| formula | space group | case | method | remark | result |
|---|---|---|---|---|---|
| SrIn2S4 | Fddd | In on S's site, site 32h at 0.02 -0.0 0.66 | r2SCAN+rVV10 with HSE06 band edges | further charges may be stable | double donor level (2+/+) below E_c 1.97 eV; donor level (+/0) above E_v 2.35 eV; donor level (+/0) below E_c 0.87 eV; acceptor level (0/-) above E_v 2.45 eV; acceptor level (0/-) below E_c 0.77 eV |
| K2TiO3 | Cmcm | Al on Ti's site | r2SCAN with HSE06 band edges | - | donor level (+/0) below E_c 4.27 eV; acceptor level (0/-) above E_v 1.51 eV; acceptor level (0/-) below E_c 3.68 eV |
| Al4AsSb3 | P-43m, #215 | antisite As on the Al sublattice (As_Al) | DD-RSH-CAM | - | double donor level (2+/+) below E_c 1.16 eV; donor level (+/0) below E_c 0.72 eV |
| Ca3HfN6Zr2 | C2/m, #12 | substitutional La impurity at the Ca site (La_Ca), site 2a at 0 0 0 | r2SCAN with HSE06 band edges | - | donor level (+/0) below E_c 0.00 eV |
| chalcopyrite N2SnZn | - | H interstitial defect (H_i) | r2SCAN with HSE06 band edges | - | donor level (+/0) below E_c 0.01 eV |